First-principles data

Task: estimate the r2SCAN meta-GGA result for IrLa<sub>3</sub>C<sub>4</sub> (C2/m).
Answer: mean atoms-in-molecules (AIM) basin volume for La 22.0 Å^3, mean atoms-in-molecules (AIM) basin volume for Ir 23.1 Å^3 and mean atoms-in-molecules (AIM) basin volume for C 13.9 Å^3

Task: estimate the r2SCAN+U shifted to the HSE06 gap result for MnReF6 (R-3).
Answer: threshold energy for direct absorption of 1 per micrometer 4.82 eV, computed absorption onset energy minus bandgap 0.72 eV, threshold energy for direct absorption of 10 per micrometer 4.87 eV, direct contribution to the absorption coefficient at 589 nm 0.00 per μm and theoretical maximum power conversion efficiency of a 0.5 μm thick solar cell from direct absorption 0.0 %

Q: What does r2SCAN+rVV10 give for CdPb<sub>2</sub>S<sub>3</sub> (Imm2)?
A: The E<sub>hull</sub> is 41 meV atom⁻¹, the E<sub>coh</sub> is 3.46 eV per atom, the calculated density is 6.98 g/cc and the heat of formation with spin-orbit effects included is -0.591 eV per atom.

Task: estimate the r2SCAN + SOC result for NaFeI4 (I-4).
Answer: orbital moment per Fe atom (M ∥ c) 0.117 μB and m<sub>orb</sub>(Fe) for M ∥ a 0.110 μB

Task: estimate the r2SCAN with HSE06 band edges result for the point defect N<sub>O</sub> in MoMgBa<sub>2</sub>O<sub>6</sub> (Fm-3m) (remark: further charges may be stable).
Answer: (+3/+2) defect level below the bottom of the conduction band 2.85 eV

Q: What does r2SCAN+rVV10 give for Ba<sub>2</sub>Bi<sub>2</sub>O<sub>5</sub>(011) deposited on ScN(100)?
A: The work per unit area to separate the interface into two free surfaces is 0.87 J m-2, the shortest interatomic distance across the interface is 2.08 angstrom and the interfacial dipole is -1.07 eV.

Q: What does r2SCAN+rVV10 give for Sr2Pb4O4BrCl3 (P1) (-1% biaxial strain in the (001) plane)?
A: The d<sub>max</sub> from Cl to its first coordination shell is 2.887 angstrom and the (001) out-of-plane strain is 0.648 %.

Q: What does r2SCAN meta-GGA give for InAl<sub>3</sub>NPAs<sub>2</sub> (Amm2) (remark: doubtful: the cell and its end members may not have kept one structure)?
A: The mixing energy relative to Al<sub>4</sub>NPAs<sub>2</sub> and In<sub>4</sub>NPAs<sub>2</sub> in the Amm2 structure is 64.62 meV atom⁻¹.